First-principles data

Crystal; Symmetry; Theory; Result
rock-salt CsCl; Fm-3m; PET-MAD-S 1.6 (machine-learned potential); volume of the conventional unit cell (8 atoms) 341.2 Å³
NaGaO2; I-42d; PBEsol; "volume of the conventional unit cell 207.3 Å³; number of atoms in the cell 16"
ZnCdGa; P4/nmm; PBEsol; volume of the conventional unit cell (Z = 2) 109.5 Å³
MnCo₂Ni₃; C2/m; MACE-MPA-0 (machine-learned potential); "volume of the conventional unit cell 135.9 Å³; number of formula units Z 2"